Simulation summary

1. Mo: LDA cell volume 30.10 Å³, number of atoms in the cell 2, volume per atom 15.05 Å³
2. rhombohedral Ba₃Ag₇In₂ (space group R3̄m, No. 166): r²SCAN cell volume (hexagonal axes) 925.9 Å³, number of atoms in the cell 36, volume per atom 25.72 Å³
3. CaNi4Sn2 (space group I4/mcm): r²SCAN conventional cell volume 455.0 Å³, number of formula units Z 4
4. tetragonal MgAg₂SiTe₄ (space group I4̄2m, No. 121): PET-MAD-S 1.6+D3(BJ) (machine-learned potential) unit cell volume 490.4 Å³, number of formula units Z 2, volume per atom 30.65 Å³
5. hexagonal UPtGa (space group P6̄2m, No. 189): r²SCAN unit cell volume 179.3 Å³, number of formula units Z 3
6. orthorhombic TaRuFeZn (space group Imm2, No. 44): PET-OMat-S (machine-learned potential) unit cell volume 112.2 Å³, number of formula units Z 2
7. cubic BN: HSE volume of the unit cell (8 atoms) 46.48 Å³
8. tetragonal RbTl₄F₅ (space group I4/mmm, No. 139): HSEsol conventional cell volume 435.4 Å³, number of formula units Z 2, volume per atom 21.77 Å³
9. cubic perovskite CsMgF₃: GGA-PBEsol unit cell volume (5 atoms) 73.09 Å³, volume per atom 14.62 Å³
10. trigonal InAl₃N₂P₂ (space group P3m1, No. 156): GGA-PBEsol conventional cell volume 128.1 Å³, number of formula units Z 1
11. NiAl2GeO6 (space group R3): r²SCAN unit cell volume (hexagonal axes, 30 atoms) 270.0 Å³
12. BaZrN2 (space group I-42d): GGA-PBEsol volume of the unit cell 303.4 Å³, number of atoms in the cell 16
13. TiCF7 (space group P2): r²SCAN+U+rVV10 volume of the unit cell (Z = 8) 954.0 Å³, volume per atom 13.25 Å³
14. monoclinic LuBiWO₆ (space group Cc, No. 9): HSE cell volume V 477.0 Å³, number of formula units Z 4
15. Ba2MnNiO6 (space group P4/mmm): PET-OMat-S (machine-learned potential) volume of the conventional unit cell 131.8 Å³, number of formula units Z 1, volume per atom 13.18 Å³
16. Ti5V8 (space group R-3m): r²SCAN unit cell volume (hexagonal axes, 39 atoms) 590.9 Å³
17. orthorhombic TiMo₃ (space group Immm, No. 71): HSE03 cell volume V 123.6 Å³, number of formula units Z 2
18. trigonal Cd₂ZnS₂Te (space group P3m1, No. 156): r²SCAN volume of the unit cell 158.4 Å³, number of formula units Z 1
19. tetragonal BaAgGe₃ (space group I4mm, No. 107): LDA unit-cell volume (10 atoms) 217.4 Å³
20. rhombohedral Cd₂SeTe (space group R3̄m, No. 166): GGA-PBE cell volume V (hexagonal axes) 316.9 Å³, number of formula units Z 3
21. quartz-type AlAsO₄: GGA-PBEsol volume of the conventional unit cell (Z = 3) 250.1 Å³, volume per atom 13.90 Å³
22. tetragonal Bi₂Pd: r²SCAN volume of the conventional unit cell 151.3 Å³, number of formula units Z 2
23. Al5Sb3Te3 (space group Pmm2): r²SCAN cell volume (Z = 1) 341.8 Å³
24. orthorhombic Ta₂Ni₂Sn (space group Cmmm, No. 65): LDA unit cell volume (Z = 2) 148.6 Å³, volume per atom 14.86 Å³
25. triclinic C₂₈H₃₆S₂ (space group P1̄, No. 2): r²SCAN+rVV10 cell volume 559.0 Å³, number of atoms in the cell 66
26. triclinic Ga₂Sn₂O₃ (space group P1̄, No. 2): r²SCAN+rVV10 unit cell volume 1070 Å³, number of atoms in the cell 70, volume per atom 15.28 Å³
27. CdI2-type MnO₂: r²SCAN unit-cell volume 33.06 Å³, number of atoms in the cell 3, volume per atom 11.02 Å³
28. velikite (Cu₂HgSnS₄): vdW-DF3-opt2 volume of the conventional unit cell (16 atoms) 343.3 Å³
29. InGa2AlP2As2 (space group Cm): HSE unit cell volume 366.5 Å³, number of formula units Z 2
30. CaZrO3 (space group R3c): HSE conventional cell volume (hexagonal axes, 30 atoms) 395.4 Å³
31. Ag2Te2Se (space group C2/m): r²SCAN unit-cell volume (Z = 2) 263.7 Å³, volume per atom 26.37 Å³
32. monoclinic RaBi₂F₈ (space group C2/m, No. 12): r²SCAN unit cell volume (22 atoms) 344.1 Å³